{"compound": "tetragonal Cu2MgSc3", "space_group": "P4/mmm, No. 123", "method": "r2SCAN meta-GGA", "free-carrier plasma frequency [eV]": 4.2, "vF,rms [×10⁶ m/s]": 0.46, "DOS at EF summed over both spin channels [per eV per atom]": 0.60, "electron-phonon coupling parameter λep": 0.53, "transport EPC parameter": 0.66, "phonon energy ħω where cumulative λtr(ω) reaches λtr/2 [meV]": 6.7}
{"compound": "monoclinic VSrI4", "space_group": "C2/m, No. 12", "method": "r2SCAN+U+rVV10", "computed Eg (monolayer) [eV]": 2.86, "computed monolayer minimum same-spin direct bandgap [eV]": 2.92, "computed monolayer band gap with spin-orbit coupling [eV]": 2.83}
{"compound": "hexagonal Cr4GeC2S", "space_group": "P-6m2, No. 187", "method": "r2SCAN meta-GGA", "g(EF) [per eV per atom]": 0.32}
{"compound": "monoclinic Ga3Cu2InO6", "space_group": "C2/m, No. 12", "method": "N12", "remark": "doubtful: the cell and its end members may not have kept one structure", "enthalpy of mixing ΔH_mix from the R-3m end members CuGaO2 and InGaO2 [meV atom⁻¹]": 85.50}
{"compound": "rhombohedral BiI3", "method": "HSE06 with spin–orbit coupling", "intrinsic Seebeck coefficient along the a axis at 900 K [uV/K]": -577, "intrinsic c-axis thermopower at 900 K [uV/K]": -302}
{"compound": "orthorhombic BPSe4", "space_group": "I222, No. 23", "method": "r2SCAN+rVV10", "mean vibrational wavenumber of the B sublattice [cm⁻¹]": 557, "mean vibrational wavenumber of the P sublattice [cm⁻¹]": 381, "mean vibrational wavenumber of the Se sublattice [cm⁻¹]": 144}
{"compound": "ZnInGaO4", "space_group": "Cmcm", "lab value": "ZnInGaO4 (phase not stated): electronic permittivity = 3.6", "method": "HSE06 hybrid DFT", "ε_inf": 3.80, "refraction index": 1.95, "birefringence": 0.048, "below-bandgap Fresnel reflectance": 0.104, "clamped-ion polarisability [Å³ per formula unit]": 9.62}
{"compound": "rhombohedral Al6Ge5", "space_group": "R-3c, No. 167", "system": "Si_{Ge}, 18e site at (0.35, 0, 0.25), most favorable growth conditions for the defect", "method": "r2SCAN with HSE06 band edges", "defect formation energy at the valence band maximum (q = 0) [eV]": 0.22}
{"compound": "Y2OIBr", "space_group": "C2/m", "method": "rev-vdW-DF2", "E_form [eV per atom]": -2.4}
{"compound": "tetragonal GaMn", "space_group": "I41/amd, No. 141", "method": "r2SCAN meta-GGA", "E_form [eV per atom]": -0.2}
{"compound": "rhombohedral GaRu4Hf3", "space_group": "R-3m, No. 166", "system": "99Ru Mössbauer effect", "method": "r2SCAN meta-GGA", "average isomer shift relative to Ru metal [mm/s]": -0.26}
{"compound": "V3SIBr6", "space_group": "Cm", "method": "r2SCAN+U+rVV10", "magnitude of e²qQ/h at the I site [MHz]": 57.1, "highest pure quadrupole resonance frequency of iodine [MHz]": 16.2}
{"compound": "triclinic Mo2W2Nb3", "space_group": "P-1, No. 2", "method": "r2SCAN meta-GGA", "average Bader volume of Nb [Å^3]": 15.3, "average Bader volume of W [Å^3]": 18.2, "average Bader volume of Mo [Å^3]": 16.9}
{"compound": "monoclinic Cr2Sr5N6", "space_group": "C2/c, No. 15", "method": "r2SCAN meta-GGA", "conduction-band effective mass [m_e]": 0.74}
{"compound": "trigonal Zn6RhY2", "space_group": "P-3m1, No. 164", "method": "r2SCAN meta-GGA", "volume per atom [Å^3/atom]": 17}
{"compound": "tetragonal PuAg2LaO2Se2", "space_group": "P4mm, No. 99", "method": "r2SCAN meta-GGA", "principal EFG component Vzz at the O site [×10²¹ V/m²]": 1.27, "electric field gradient asymmetry η at the oxygen nucleus": 0.89, "magnitude of e²qQ/h at the O site [MHz]": 0.788, "highest pure quadrupole resonance frequency of oxygen [MHz]": 0.212}
{"compound": "orthorhombic Zr3CN2", "space_group": "Immm, No. 71", "method": "r2SCAN meta-GGA", "principal EFG component Vzz at the C site [×10²¹ V/m²]": 0.33, "electric field gradient asymmetry η at the carbon nucleus": 0.71, "principal EFG component Vzz at the N site [×10²¹ V/m²]": -0.40, "electric field gradient asymmetry η at the nitrogen nucleus": 0.38, "magnitude of e²qQ/h at the N site [MHz]": 0.197, "highest pure quadrupole resonance frequency of nitrogen [MHz]": 0.167}
{"compound": "hexagonal Ni3N", "space_group": "P6322, No. 182", "method": "r2SCAN meta-GGA", "principal EFG component Vzz at the Ni site [×10²¹ V/m²]": 7.35, "electric field gradient asymmetry η at the nickel nucleus": 0.26, "magnitude of e²qQ/h at the Ni site [MHz]": 28.8, "highest pure quadrupole resonance frequency of nickel [MHz]": 14.6, "principal EFG component Vzz at the N site [×10²¹ V/m²]": 0.44, "electric field gradient asymmetry η at the nitrogen nucleus": 0.00}
{"compound": "tetragonal Ag2SrSb2", "space_group": "P4/nmm, No. 129", "method": "r2SCAN+rVV10", "ε′(633 nm)": 12, "ε2 at 633 nm": 7.6}
{"compound": "monoclinic GaLa5", "space_group": "C2/m, No. 12", "method": "r2SCAN meta-GGA", "stiffness matrix element C44 [GPa]": 21.0, "stiffness matrix element C55 [GPa]": 14.8, "stiffness matrix element C66 [GPa]": 20.1, "stiffness matrix element C15 [GPa]": -4.3, "stiffness matrix element C25 [GPa]": -2.2, "stiffness matrix element C35 [GPa]": 7.5}
{"compound": "orthorhombic Ga3InAs4", "space_group": "Pmm2, No. 25", "system": "-0.5% isotropic strain within the (010) plane", "method": "DFT-LDA", "volume per atom [Å^3/atom]": 23}
{"compound": "orthorhombic SnPd3La4", "space_group": "Pmm2, No. 25", "method": "r2SCAN meta-GGA", "Drude plasma energy ħΩ_p [eV]": 2.81, "root-mean-square Fermi velocity [×10⁵ m/s]": 3.53, "product of electrical resistivity ρ and carrier mean free path λ [×10⁻¹⁶ Ω m²]": 23.4, "smallest intraband plasma frequency [eV]": 1.58, "largest principal value of ωp [eV]": 3.55, "ρλ along the most favorable axis [×10⁻¹⁶ Ω m²]": 15.2}
{"compound": "monoclinic Hg3Pb3SeTe2S3", "space_group": "Cm, No. 8", "method": "MN12-SX", "computed Eg [eV]": 1.2}
{"compound": "tetragonal GaPdSc2", "space_group": "P4/mmm, No. 123", "method": "r2SCAN meta-GGA", "bulk modulus K [GPa]": 101}